Calculated properties

Compound & Space group & Theory & Bulk modulus −V(∂P/∂V) [GPa] \\
\hline
Ba₆Bi₂AsN & P2₁/c, monoclinic & r2SCAN+rVV10 & 32.3 \\
Sc3PdC & Imma & r²SCAN & 112 \\
LaZnC & C2/m, monoclinic & r²SCAN & 61.5 \\